Simulation summary

r²SCAN run on Si5Sn (space group No. 11) finished: unit cell volume = 266.6 Å³, number of atoms in the cell = 12